First-principles data

Calculations on trigonal Zn6Se2STe3 in P31m, No. 157 with Stillinger-Weber (force field) yield a volume of the unit cell (Z = 1) of 302.1 Å³ and a volume per atom of 25.17 Å³.
Calculations on monoclinic Ga2MgC2 in P2_1/m, No. 11 with DFT-r2SCAN yield a cell volume V (Z = 12) of 930.0 Å³ and a volume per atom of 15.50 Å³.
Calculations on CaZn(SeCN)4 in P1 with DFT-r2SCAN yield a unit cell volume of 340.9 Å³ and a number of formula units Z of 1.
With SevenNet-l3i5 (machine-learned potential), we obtain for tetragonal Ag4Ni5 in I4/m, No. 87 a volume of the conventional unit cell (18 atoms) of 261.4 Å³.
With DFT-PBEsol, we obtain for SrAuSi2P3 in P21/m a unit cell volume of 299.4 Å³, a number of formula units Z of 2 and a volume per atom of 21.38 Å³.
Calculations on trigonal RhTeBr in P3m1, No. 156 with BEEF-vdW yield a conventional cell volume of 83.79 Å³, a number of atoms in the cell of 3 and a volume per atom of 27.93 Å³.
With PET-MAD-S 1.6+D3(BJ) (machine-learned potential), we obtain for O1-NiO2 in P-3m1 a unit cell volume of 29.83 Å³, a number of atoms in the cell of 3 and a volume per atom of 9.943 Å³.
With DFT-r2SCAN, we obtain for Li2SO4·H2O in P21 a unit-cell volume of 204.6 Å³ and a number of atoms in the cell of 20.
Calculations on monoclinic MoCrP8 in C2, No. 5 with DFT-PBEsol yield a cell volume V of 304.6 Å³ and a number of formula units Z of 2.
Calculations on tetragonal BiCu2Mg2Sb in P-4m2, No. 115 with HISS+SOC yield a unit-cell volume (Z = 2) of 247.8 Å³.
With GFN1-xTB (tight binding), we obtain for R8 silicon a unit cell volume (hexagonal axes) of 477.2 Å³, a number of atoms in the cell of 24 and a volume per atom of 19.88 Å³.
With DFT (LDA), we obtain for Co2Ni2AsP3 in Pmm2 a unit-cell volume of 95.97 Å³ and a number of formula units Z of 1.
With DFT-r2SCAN, we obtain for triclinic PdYF5 in P-1, No. 2 a volume of the conventional unit cell of 115.0 Å³ and a number of atoms in the cell of 7.
Calculations on cubic potassium hexachloromanganate(IV) in Fm-3m, No. 225 with DFT-HSE06 yield a volume of the unit cell (36 atoms) of 953.3 Å³.
Calculations on orthorhombic InGa3AsBi3 in Amm2, No. 38 with DFT (LDA) yield a unit cell volume of 474.9 Å³, a number of formula units Z of 2 and a volume per atom of 29.68 Å³.
With DFT-r2SCAN, we obtain for tetragonal SnThN in P4/nmm, No. 129 a unit cell volume (Z = 2) of 139.4 Å³.
With DFT-PBEsol, we obtain for trigonal Ni5Al4Ru in P3m1, No. 156 a volume of the conventional unit cell (Z = 1) of 125.7 Å³.
With r2SCAN+rVV10, we obtain for monoclinic WCs2Te4 in P2_1/m, No. 11 a volume of the conventional unit cell of 601.7 Å³ and a number of atoms in the cell of 14.
Calculations on tetragonal Ta2LuKO7 in I-4m2, No. 119 with DFT-r2SCAN yield a volume of the unit cell (22 atoms) of 297.2 Å³.
Calculations on Ba2AuO2F in R-3m with SevenNet-0+D3(BJ) (machine-learned potential) yield a volume of the conventional unit cell (hexagonal axes, Z = 3) of 415.5 Å³ and a volume per atom of 23.09 Å³.
With rev-vdW-DF2, we obtain for tetragonal BiSc2O4Br in P4/mmm, No. 123 a conventional cell volume (Z = 1) of 146.7 Å³ and a volume per atom of 18.34 Å³.
With DFT-PBEsol, we obtain for orthorhombic Tl4SrTe in Cmcm, No. 63 a unit-cell volume of 766.3 Å³, a number of atoms in the cell of 24 and a volume per atom of 31.93 Å³.
With PET-OMat-S (machine-learned potential), we obtain for Mn2SiGe in P21 a volume of the unit cell of 100.4 Å³, a number of formula units Z of 2 and a volume per atom of 12.55 Å³.
Calculations on orthorhombic WNbB in Cmcm, No. 63 with DFT-PBEsol yield a conventional cell volume of 152.5 Å³ and a number of atoms in the cell of 12.
Calculations on GaSbSe3 in Pnma with PET-OMat-S+D3(BJ) (machine-learned potential) yield a cell volume V of 533.9 Å³, a number of atoms in the cell of 20 and a volume per atom of 26.70 Å³.
Calculations on tetragonal VCu2AgSe4 in P-42m, No. 111 with optB88-vdW yield a unit cell volume of 197.8 Å³, a number of atoms in the cell of 8 and a volume per atom of 24.72 Å³.
With SevenNet-0 (machine-learned potential), we obtain for cubic Zr2Sc2O7 in Fd-3m, No. 227 a conventional cell volume (88 atoms) of 1098 Å³.
Calculations on hexagonal Ca2SeTe in P-6m2, No. 187 with rMS-RPBEl yield a unit cell volume of 151.8 Å³, a number of formula units Z of 1 and a volume per atom of 37.95 Å³.
Calculations on cubic ReMgSr2O6 in Fm-3m, No. 225 with PET-OMat-S (machine-learned potential) yield a unit cell volume of 507.2 Å³ and a number of atoms in the cell of 40.
Calculations on rhombohedral Zn5CdMgSe7 in R3m, No. 160 with DFT-PBEsol yield a unit cell volume (hexagonal axes) of 992.8 Å³ and a number of atoms in the cell of 42.
Calculations on triclinic Cr2Ni2CaO8 in P1, No. 1 with PBE+U yield a conventional cell volume of 157.4 Å³ and a number of atoms in the cell of 13.
With DFT-r2SCAN, we obtain for monoclinic Mo2N3 in Cm, No. 8 a conventional cell volume (20 atoms) of 216.2 Å³.